Calculated properties

compound & space group & method & result \\
\hline
Li$_5$BiO$_5$ & C2/m, #12 & r²SCAN & average Bader charge of Li 0.90 e; average Bader charge of Bi 2.62 e; average Bader charge of O -1.42 e \\
KHgAsSe3 & P21/m & r2SCAN+rVV10 & average Bader charge of K 0.82 e; average Bader charge of Hg 0.35 e; average Bader charge of As 0.65 e; average Bader charge of Se -0.61 e \\
PtAu3 & C2/m & r²SCAN & average Bader charge of Pt -0.10 e; average Bader charge of Au 0.03 e \\
C$_{32}$H$_{28}$MnO$_{10}$ & P$\bar{1}$, #2 & r2SCAN+rVV10 & average Bader charge of Mn 1.61 e; average Bader charge of H 0.14 e; average Bader charge of C 0.21 e; average Bader charge of O -1.23 e \\